First-principles data

formula, space group, functional, result
orthorhombic Mg1 O3 Zn2, No. 71, PBEsol, cell volume 115.4 Å³; number of formula units Z 2
rhombohedral Al3 Cu1 Sc2, No. 166, PBEsol, "cell volume (hexagonal axes, Z = 3) 302.3 Å³; volume per atom 16.80 Å³"